formula, space group, case, method, Seebeck coefficient α for a doping density of 1e+18/cm³ at 300 K [μV K⁻¹], Seebeck coefficient α for a doping density of 1e+19/cm³ at 300 K [μV K⁻¹], Seebeck coefficient α for a doping density of 1e+20/cm³ at 300 K [μV K⁻¹], Seebeck coefficient α for a doping density of 1e+21/cm³ at 300 K [μV K⁻¹]
CuHfS4Sc, Imma, hole transport, HSE06 + SOC, 484, 296, 149, 45
SiTe, Cmc21, conduction electrons, HSE06 + SOC, -418, -227, -74, -29